Computed values

At the r2SCAN level, TiTaNiSi3 (Amm2) shows a unit cell volume (12 atoms) of 167.5 Å³.
According to r2SCAN+rVV10, Lu7InO12 (Pm) has a unit cell volume of 236.4 Å³ and a number of atoms in the cell of 20.
At the r2SCAN level, MgY2Pd3 (P4/mmm) shows a cell volume V of 117.8 Å³ and a number of formula units Z of 1.
At the PET-MAD-S 1.6 (machine-learned potential) level, t-HfO2 shows a unit cell volume of 66.69 Å³, a number of formula units Z of 2 and a volume per atom of 11.12 Å³.
At the HSE06 level, HgSnCl6 (R-3) shows a unit cell volume (hexagonal axes, 24 atoms) of 627.2 Å³ and a volume per atom of 26.13 Å³.
At the r2SCAN+rVV10 level, NaBeN (P-6m2) shows a volume of the conventional unit cell (3 atoms) of 29.70 Å³ and a volume per atom of 9.900 Å³.
According to rVV10, AgCu2AsSe4 (Fmm2) has a cell volume (Z = 4) of 766.8 Å³.
According to PBEsol, TaVGe2Si2 (Cm) has a volume of the conventional unit cell of 171.9 Å³ and a number of formula units Z of 2.
According to WC, In2TeS5 (P1) has a unit-cell volume (8 atoms) of 220.0 Å³ and a volume per atom of 27.50 Å³.
According to CHGNet 0.3.0 (machine-learned potential), NaTaO3 (Cmcm) has a conventional cell volume (20 atoms) of 344.0 Å³ and a volume per atom of 17.20 Å³.
According to r2SCAN, Cu2GaAlSe4 (I-4) has a unit-cell volume of 347.4 Å³ and a number of atoms in the cell of 16.
According to vdW-DF-C09, 2H-TaS2 has a unit-cell volume of 113.0 Å³, a number of formula units Z of 2 and a volume per atom of 18.83 Å³.